Computed values

Within r2SCAN, Li₆UTi₂N₆ (P3̄1m) is found to have a total magnetic moment of 0.00 μB per formula unit.
Within r2SCAN, Fe₉Pt₂Co (P4/mmm) (remark: another spin order may be lower) is found to have a magnetic moment of 28.55 μB per formula unit.
TaOsIr2 (Cmcm) was studied in r2SCAN, where its magnetic moment equals 0.00 μB per formula unit.
Cs₂BaW₂O₈ (R3̄m) was studied in PBEsol, where its total magnetization per formula unit equals 0.00 μB.
Within r2SCAN, SrMgAg (Pnma) is found to have a magnetic moment of 0.00 μB/formula unit.
Mg₂PtAl (P6₃/mmc) was studied in r2SCAN+rVV10, where its total spin moment equals 0.00 μB per formula unit.
HfFeIn5 (P4/mmm) was studied in r2SCAN, where its magnetic moment equals 0.00 μB per formula unit.
La₃Au₄Ge₄ (Immm) was studied in r2SCAN, where its net moment equals 0.00 μB/formula unit.